At the r²SCAN level, SmCuSn (space group P6_3/mmc) shows an ωp of 2.82 eV, a root mean square (RMS) electron velocity on the Fermi surface of 5.29 ×10⁵ m/s, an interconnect figure of merit ρλ of 35.1 ×10⁻¹⁶ Ω m², a plasma frequency along the direction where it is lowest of 1.99 eV, a largest intraband plasma frequency of 3.16 eV and a ρλ product along the best axis of 29.5 ×10⁻¹⁶ Ω m².
At the DD-r2SCANH level, BaMg2P2O8 (space group P-3) (on the lattice of SrMg2P2O8) shows a calculated band gap Eg of 9.16 eV.
At the r²SCAN level, Y2Cu4AlSi3 (space group P-4m2) shows a real part of the dielectric constant at a wavelength of 633 nm of 2.6 and an imaginary part of the dielectric function at 633 nm of 17.
At the r2SCAN shifted to the HSE06 gap level, AgInF4 (space group Cmmm) shows a real part of the refractive index for E ∥ a at 589 nm of 1.59, a n (E ∥ b, λ = 589 nm) of 1.54 and a RI at 589 nm (along c) of 1.58.
At the r²SCAN level, Ba2AgCuAs2 (space group P-6m2) shows a cell length a of 4.501 angstrom, a lattice parameter c of 9.103 angstrom, a ρ of 6.196 g/cm3 and a mean NN distance of 2.879 angstrom.
According to rev-vdW-DF2, Bi_Hf in HfTiTe4 (space group P2/m) (1 in 4) has a D(E) averaged from about 0.4 eV below to about 0.4 eV above EF of 0.375 states/eV per atom.
According to r2SCAN with HSE06 band edges, Sm on Cu's site in 2H-CuScO2 (space group P63/mmc) (in the growth that favours it most) has a formation energy ΔEf with the Fermi level at the center of the bandgap of 4.26 eV.
According to r²SCAN, Mn3Fe (space group I4/mmm) has a magnetisation μ0M of 1.20 T and a spin polarization at EF of -46 %.
At the r²SCAN level, Sc3P (space group Pnma) (remark: metallic, and in good metals electrons carry most of the heat) shows a K/G of 1.52, a longitudinal wave speed cL of 6.62 km s⁻¹, a transverse acoustic velocity of 3.92 km s⁻¹, a mean sound velocity vm of 4.35 km s⁻¹, a θD of 472 K and a minimum phonon thermal conductivity of 1.1 W/m·K.
At the r²SCAN level, Na2BiAtO6 (space group P21/c) shows an energy separation between the two highest valence bands of 0.00 eV.
According to the study of adsorption in HSE06 (starting from r2SCAN's structures), the (0001) surface of Ti4Ta3Hg2B12 (space group P-3m1) has an energy of oxygen adsorption with the Heyd–Scuseria–Ernzerhof (HSE06) functional of 2.53 eV.
According to HSE06, chalcopyrite MgGeP2 has a calculated band gap Eg of 2.10 eV. Experiment gives MgGeP2 (sphalerite, F-43m) a band gap of 2.0 eV.